Calculated properties

[r²SCAN] LaMgCo2Ge2 (space group P4mm): unscreened plasma energy of free electrons = 3.07 eV, least unscreened plasma energy over polarisations = 2.01 eV, lowest plasmon = 14.66 eV, sunlight absorbed by an opaque piece = 52 %, daylight through a 10 nm film = 30 %, width of hyperbolic range = 0.00 eV
[r²SCAN] CeMnGe (space group No. 129): states at the Fermi level per eV per atom of its element (Ce 5d) = 0.31, states at the Fermi level per eV per atom of its element (Ce 4f) = 0.27, states at the Fermi level per eV per atom of its element (Mn 3d) = 0.23, states at the Fermi level per eV per atom of its element (Ge 4s) = 0.004, states at the Fermi level per eV per atom of its element (Ge 4p) = 0.054